| compound | space group | system | functional | result |
|---|---|---|---|---|
| rhombohedral ScTiMn₄ | #160 | double counting: fixed, bands: pbesol, kelvin: 600 | PBEsol+DMFT at 600 K with a fixed double counting | magnetic ions' share of the states at the poorer edge of the gap by DMFT, taken as 0 if there is no gap or a wide band sets it 0.00 % |
| orthorhombic MgZn₂FeSn₂O₈ | #17 | double counting: following, bands: pbesol, kelvin: 600 | PBEsol+DMFT at 600 K | magnetic ions' share of the states at the poorer edge of the gap by DMFT, taken as 0 if there is no gap or a wide band sets it 0.00 % |
| Co2NbGa | Fm-3m | double counting: fixed, kelvin: 600 | r²SCAN+DMFT at 600 K with a fixed double counting | magnetic ions' share of the states at the poorer edge of the gap by DMFT, taken as 0 if there is no gap or a wide band sets it 0.00 % |
| NiPd | P-6m2 | - | PBEsol+DMFT at 600 K with a fixed double counting | magnetic ions' share of the states at the poorer edge of the gap by DMFT, taken as 0 if there is no gap or a wide band sets it 0.00 % |
| Fe7CoRh6 | R-3 | double counting: fixed, bands: r2scan, kelvin: 600 | r²SCAN+DMFT at 600 K with a fixed double counting | magnetic ions' share of the states at the poorer edge of the gap by DMFT, taken as 0 if there is no gap or a wide band sets it 0.00 %; mean lasting moment of the Fe atoms by DMFT 2.74 μB |
| tetragonal LuRu₂Si₂ | #139 | double counting: fixed, kelvin: 600 | PBEsol+DMFT at 600 K with a fixed double counting | magnetic ions' share of the states at the poorer edge of the gap by DMFT, taken as 0 if there is no gap or a wide band sets it 0.00 % |
| rhombohedral NbCr₄C₃ | #166 | u: 5.2, double counting: fixed, bands: pbesol, kelvin: 600 | PBEsol+DMFT at 600 K with U = 5.2 eV and a fixed double counting | magnetic ions' share of the states at the poorer edge of the gap by DMFT, taken as 0 if there is no gap or a wide band sets it 0.00 % |
| orthorhombic MgCoZn | #74 | - | r²SCAN+DMFT at 600 K with a fixed double counting | magnetic ions' share of the states at the poorer edge of the gap by DMFT, taken as 0 if there is no gap or a wide band sets it 0.00 % |